Q: What does PET-OMAD-S (machine-learned potential) give for BaInP (P3m1)?
A: The ΔEf is -0.7 eV per atom.

Task: estimate the DFT-r2SCAN result for Sc2(TeO3)3 (P21/c, #14).
Answer: strongest infrared line wavenumber 633 cm^-1, IIR of the strongest band 1790 km/mol, IR intensity summed over all modes 12771 km/mol and highest polar longitudinal optical phonon frequency 836 cm^-1

Q: What does DFT-r2SCAN give for Ca12Be17O29 (F-43m, #216)?
A: The ΔEf is -3.1 eV per atom.

Q: What does DFT (LDA) give for ZrCo4Cu (F-43m, #216) (spins parallel)?
A: The calculated energy gap is 0.0 eV.

Q: What does DFT-r2SCAN give for SrCu2Ga (R-3m, #166)?
A: The ε′(633 nm) is -9.1 and the optical dielectric constant (imaginary part, 633 nm) is 6.2.

Q: What does DFT-r2SCAN give for Ag3Ga(PO4)2 (C2/m, #12)?
A: The valence-band hole effective mass at an angle of 17° to the reciprocal axis c* is 1.9 m_e, the hole effective mass at 17 degrees from the crystallographic a direction is 7.8 m_e and the effective hole mass parallel to b is 13 m_e.

Task: estimate the DFT-r2SCAN result for Rh2FeIn (P4/mmm, #123).
Answer: CIE 1976 lightness 82, CIE a* 1, b* (CIELAB color) -2 and CIELAB chroma C* 2

Task: estimate the DFT-r2SCAN result for NbCoNiRu (Pmmm).
Answer: μ0M 0.33 T and spin polarization P at the Fermi energy -50 %

Q: What does DFT-r2SCAN give for Pd2Pt3Zn4 (P-3m1, #164)?
A: The volume-specific absorption cross-section σ_abs/V of a small sphere in H₂O (400–700 nm) is 23 μm²/μm³ and the volume-specific absorption cross-section σ_abs/V of a small sphere in H₂O (700–1350 nm) is 4.2 μm²/μm³.

Q: What does rev-vdW-DF2 give for palladium incorporated on the magnesium sublattice (4-fold site) in Mg2SiO4 (Cmc21, #36) (1 in 12)?
A: The calculated maximum bandgap in the neighbourhood of the Fermi energy is 1.678 eV and the calculated occupied-unoccupied gap is 1.678 eV.
When undoped Mg2SiO4 (forsterite, Pnma) is measured, the band gap is 8.7 eV (300 K, normal-incidence specular reflectance).

Task: estimate the r²SCAN+rVV10 result for 1L-SnSe in contact with Cr(110) (remark: the sheet didn't stay whole).
Answer: unrelaxed work of separation W_sep 4.26 J m-2, work function Φ of the contact 5.01 eV and sheet-induced vacuum level shift 0.343 eV

Q: What does r²SCAN+U give for KCaCeBr6 (P-31c)?
A: The Ce local moment is 1.01 μ_B.